{"compound": "SnBa₂OS₃", "space_group": "P2₁/m", "method": "DFT-HSE06", "theoretical direct band gap [eV]": 3.60}
{"compound": "caesium hexachloroniobate(V)", "space_group": "R3̄", "method": "DFT-HSE06", "theoretical band gap [eV]": 3.37}